## Si₂As₆O₇ in R-3, no. 148
r2SCAN results
cell volume V (hexagonal axes, 45 atoms): 1017 Å³

## RuCu₃Ti₂ in Cmmm, no. 65
BEEF-vdW results
cell volume V (12 atoms): 166.9 Å³